| formula | space group | case | method | remark | result |
|---|---|---|---|---|---|
| hexagonal Zr6CrSb2 | P-62m | - | HISS | - | theoretical energy gap 0.00 eV |
| BaSe2 | C2/c | - | r²SCAN+rVV10 | - | mean onsite force constant of the barium atoms 69 N/m; mean onsite force constant of the selenium atoms 83 N/m |
| AlTi2O5 | Cmcm | no spin | r²SCAN | - | mass density 3.91 g/cm³; E_coh per atom 6.64 eV/atom; total DOS at the Fermi energy 0.342 per eV per atom |
| monoclinic Rb2K3NaBr6 | C2/m | - | r²SCAN+rVV10 | - | E_form -1.93 eV/atom |
| monoclinic HfTe3 | P2_1/m | - | r²SCAN+rVV10 | - | average frequency weighted by the Hf partial VDOS 111 cm^-1; average frequency weighted by the Te partial VDOS 106 cm^-1 |
| monoclinic LaMnOTe2 | C2/m | - | r²SCAN | - | mass density 6.60 g/cm³ |
| monoclinic Fe2VS3 | P2_1/m | - | r²SCAN+rVV10 | - | volume 17.7 Å³ per atom |
| rhombohedral Sc2AsTe | R3m | - | r²SCAN | - | maximum ρλ over the transport axes 72.9 ×10⁻¹⁶ Ω m² |
| Hg2BeTe3 | Cmc21 | (110) surface, ending in Te over HgBeTe, from the bulk band edges | HSE | - | surface electron affinity 4.09 eV |
| monoclinic MgZn3Ga | P2_1/m | - | r²SCAN | - | bandwidth of hyperbolic dispersion 0.00 eV; ⟨ε2^inter⟩ (800–2500 nm) 70 |
| Pmmn CuTe(001) on R-3m B(10-11) | - | - | r²SCAN+rVV10 | - | minimum interfacial distance 2.26 angstrom; dipole potential step across the interface -0.49 eV |
| trigonal SnAsS | P-3m1 | - | r²SCAN+rVV10 | - | theoretical energy gap 0.00 eV |
| FeCoP | Pnma | - | r²SCAN | - | B0 192 GPa |
| tetragonal BaLa2ZnS5 | I4/mcm | T = 600 K | r²SCAN | - | intragrain lattice thermal conductivity along a for a grain size of 100 nm 0.73 W m-1 K-1; κL along b in a single 100 nm grain 0.73 W m-1 K-1; phonon thermal conductivity in the c direction inside one 100 nm grain 0.72 W m-1 K-1 |
| triclinic AgH3C5O3S | P-1 | electrons | r²SCAN + spin-orbit coupling | The electrons are so heavy that they may hop rather than move in bands, which the calculation assumes | S at carrier concentration 1e+18 cm⁻³ and T = 300 K -680 uV/K; S at carrier concentration 1e+19 cm⁻³ and T = 300 K -481 uV/K; S at carrier concentration 1e+20 cm⁻³ and T = 300 K -285 uV/K; S at carrier concentration 1e+21 cm⁻³ and T = 300 K -94 uV/K |
| InAl3PAs3 | P3m1 | - | r²SCAN | - | theoretical largest eigenvalue gap in the neighborhood of the Fermi level 1.468 eV; theoretical occupied-unoccupied gap 1.468 eV |
| orthorhombic SrRhIr | Imma | - | r²SCAN | - | B0 140 GPa |
| tetragonal YV2Ga4 | I4/mmm | - | r²SCAN | - | N_4d(EF) of Y in states/(eV·Y atom) 0.91; N_3d(EF) of V in states/(eV·V atom) 0.78; N_4s(EF) of Ga in states/(eV·Ga atom) 0.025; N_4p(EF) of Ga in states/(eV·Ga atom) 0.21 |
| monoclinic BiAs7S12 | Pm | - | B3PW91 | - | theoretical energy gap 2.04 eV |
| triclinic C24H38N2O4 | P-1 | - | r²SCAN+rVV10 | - | avg. Bader vol. (C) 9.3 Å³; avg. Bader vol. (H) 6.3 Å³; avg. Bader vol. (O) 17.8 Å³; avg. Bader vol. (N) 10.1 Å³ |
| Ni2AlGe3 | P-4m2 | spin-orbit: if heavy | r²SCAN | - | ρ(300 K) for 8 nm × 8 nm wire (r2SCAN, SOC-corrected where applicable) 26.7 micro-ohm cm |
| tetragonal ScGaAl2 | P4/mmm | - | r²SCAN | - | average Bader charge of Sc 1.29 e; average Bader charge of Ga -1.13 e; average Bader charge of Al -0.08 e |
| SrCaN4 | P4/mmm | - | r²SCAN | - | volume 14.2 Å³ per atom |
| trigonal CsKNaAs | P-3m1 | - | r²SCAN+rVV10 | - | n(Cs 5p) per atom summed over filled states 5.9; occupied Cs 5p band centre relative to the VBM -9.67 eV; n(K 3p) per atom summed over filled states 6.0; occupied K 3p band centre relative to the VBM -14.57 eV; n(As 4s) per atom summed over filled states 1.8; occupied As 4s band centre relative to the VBM -8.42 eV |